With DFT-r2SCAN, we obtain for NbFe3 in Pm-3m (remark: doubtful) an elastic constant C11 of 26.00 GPa, an elastic constant C12 of 275.6 GPa and an elastic constant C44 of -139.2 GPa.
With DFT-r2SCAN, we obtain for a (10-12)-oriented HfCu2P2 surface in P-3m1 (P termination above Cu) an outer atoms move out from slab middle (P) of 0.07 Å.
With r2SCAN+rVV10, we obtain for InSnTe2 in R-3m a shear modulus of 17 GPa and a Young's modulus of 45 GPa.
Calculations on Ba2RhRuO6 in C2/m with DFT-r2SCAN yield an electrons per atom (filled shells, Ba 5p) of 5.9, a band centre from the Fermi level (filled shells, Ba 5p) of -11.33 eV, an electrons per atom (filled shells, Rh 4d) of 7.2, a band centre from the Fermi level (filled shells, Rh 4d) of -3.07 eV, an electrons per atom (filled shells, Ru 4d) of 5.7 and a band centre from the Fermi level (filled shells, Ru 4d) of -4.64 eV.
Calculations on Cd3ZnSe4 in I-42m with DFT-HSE06 yield a calculated band gap of 1.63 eV.
With DFT-HSE06, we obtain for Ba5(BO3)3(CN) in C222_1 a calculated band gap of 5.07 eV.
With r2SCAN+rVV10, we obtain for FeGa2S5 in Pnnm a volume of 21.4 Å³ per atom.
Calculations on a (100)-oriented UFe8Al4 surface in I4/mmm (Al termination above Fe) with DFT-r2SCAN yield a work function of 4.30 eV.
With DFT-r2SCAN, we obtain for LaZnGa2 in Pnma a plasma frequency of 2.86 eV, a rms Fermi velocity of 4.34 ×10⁵ m/s, a resistivity times mean free path of 28.0 ×10⁻¹⁶ Ω m², a lowest plasma frequency of 2.34 eV, a highest plasma frequency of 3.11 eV and a resistivity times mean free path along best axis of 24.1 ×10⁻¹⁶ Ω m².
Calculations on Ta6Cr2MoCo3 in Immm with DFT-PBEsol (remark: without LO-TO splitting) yield a highest zone-center phonon frequency of 270 cm⁻¹.
Calculations on Mg3Sc6HfTi2 in Cmmm with HISS+SOC yield a density of states within about 0.4 eV of the Fermi level of 0.637 states/eV per atom and an energy of mixing from MgSc2Hf and MgSc2Ti in the P4/mmm structure of 8.484 meV/atom.
With DFT-HSE06, we obtain for Ti3AgS6 in P-31c a density of states within about 0.4 eV of the Fermi level of 0.347 states/eV per atom.
Calculations on Y2TiAl3 in R-3m with DFT-r2SCAN (remark: The state that began with all its spins parallel has lost its moments, and lies 22 meV per spin above this order in r2SCAN, which is far less than parallel spins do in the model. So its spins don't follow the model, and none of these values can be relied on) yield a Neel temperature of 181 K, a mean field temperature of 230 K, a Curie Weiss temperature of -251 K and a slowest magnon speed of 78 km/s.
Calculations on a cadmium-on-tellurium antisite defect in MgCdTe2 in P3m1 (site at 0 0 0.63, multiplicity 1, Wyckoff letter a) with r2SCAN+rVV10 with HSE06 band edges yield a zero phonon line (hole capture at charge +1) of 1.15 eV, a relaxation energy (hole capture at charge +1) of 0.39 eV, a mean phonon energy (hole capture at charge +1) of 12 meV, a classical barrier to nonradiative capture (hole capture at charge +1) of 0.36 eV, an emission peak if radiative (hole capture at charge +1) of 0.75 eV and an emission width at 300 K (hole capture at charge +1) of 0.34 eV.
Calculations on La2Pt3CuSi4 in P-4m2 with DFT-r2SCAN yield a mean interband ε2 from 800 to 2500 nm of 27.
With r2SCAN with HSE06's shift, we obtain for non-crystalline Ga0.64In0.36O1.5 (remark: a learned potential made the glass) a refractive index at 633 nm of 1.970.